Calculated properties

| compound | space group | case | functional | remark | result |
|---|---|---|---|---|---|
| LiNbO3-type LiTaO3 | - | nitrogen interstitial defect (N_i) | DD-RSH-CAM | - | emission width at 300 K (electron capture at charge +3) 1.07 eV |
| DyPS4 | I4_1/acd, tetragonal | arsenic replacing sulfur (As_S), at (x, y, z) = (0.09, 0.11, 0.0), Wyckoff 32g | r2SCAN with HSE06 band edges | further charges may be stable | emission width at 300 K (electron capture at charge 0) 0.55 eV |
| Li3NbO4 | P2/c, monoclinic | manganese replacing lithium (Mn_Li), crystallographic site 2f, (x, y, z) = (0.5, 0.87, 0.25) | r2SCAN with HSE06 band edges | further charges may be stable | emission width at 300 K (electron capture at charge +3) 0.74 eV |
| cubic Sc2O3 | - | ruthenium interstitial defect (Ru_i) | r2SCAN with HSE06 band edges | further charges may be stable | emission width at 300 K (hole capture at charge +1) 0.76 eV |
| BaCu2O2 | I4_1/amd, tetragonal | fluorine replacing oxygen (F_O) | r2SCAN with HSE06 band edges | - | emission width at 300 K (hole capture at charge 0) 0.46 eV |
| SrMgB2O5 | P21/c | Li on Mg's site | r2SCAN with HSE06 band edges | further charges may be stable | emission width at 300 K (electron capture at charge 0) 0.87 eV |
| MgAl2S4 | Pnma, orthorhombic | vacancy on the sulfur sublattice (V_S), 8d: 0.16, 0.5, 0.24 | r2SCAN with HSE06 band edges | further charges may be stable | emission width at 300 K (hole capture at charge 0) 0.58 eV |
| ordered Mg0.5Hg0.25Cd0.25S | I-42m, tetragonal | iron replacing magnesium (Fe_Mg) | r2SCAN with HSE06 band edges | further charges may be stable | emission width at 300 K (hole capture at charge 0) 0.32 eV |